Simulation summary

We ran r²SCAN on Y3BO6 (space group Cmc21) and found that its elastic constant C11 is 271 GPa, its elastic constant C12 is 74.5 GPa, its elastic constant C13 is 104 GPa, its elastic constant C22 is 226 GPa, its elastic constant C23 is 94.1 GPa and its elastic constant C33 is 313 GPa.

When Cs2La2SSe3 (space group P3m1) is calculated with r²SCAN, the me* is 0.63 m0.

We ran MACE-MPA-0 (machine-learned potential) on Ba₃Y₄O₉ (space group R3) and found that its ΔEf is -3.30 eV/atom.

We ran r2SCAN shifted to the HSE06 gap on Ta₂RhIrGe₂ (space group Pm) and found that its static index of refraction (electronic only) is 3.97, its ion-clamped dielectric constant is 15.7, its index of refraction at 589 nm is 4.70, its Δn (long-wavelength limit) is 0.003, its Δn at 589 nm is 0.007 and its direct absorption edge (α = 1 μm⁻¹) is 2.33 eV.

We ran PBEsol on zircon-type lutetium vanadate (space group I4₁/amd) and found that its lowest zone-centre optic mode frequency (negative when imaginary) is 89.90 cm⁻¹, its κl,avg (300 K) is 6.468 W/m·K, its κL (⊥ c, 300 K) is 6.074 W/m·K, its κL,c(300 K) is 7.257 W/m·K and its average lattice thermal conductivity of the isotopically pure crystal at 300 K is 6.473 W/m·K. In the lab, it shows a thermal conductivity of 9.77 W/(m K) (zircon type, along c) and a thermal conductivity of 7.5 W/(m K) (single crystal, along a, undoped, approximate literature average).

When LiTcBr6 (space group C2/m) is calculated with HSE06, the calculated energy gap for one spin direction is 2.19 eV.

We ran r2SCAN+rVV10 on amorphous Si56H34N10 at 2.216 g/cm³ (remark: a learned potential made the glass) and found that its tensile modulus is 89.992 GPa, its average distance between bonded atoms is 2.173 Å, its formation energy per atom is 0.003 eV/atom and its pressure is 5.097 GPa.

We ran r2SCAN+rVV10 on Na₄SnGeBr₂Cl₆ (space group P1) and found that its atomic volume is 25.8 Å^3/atom.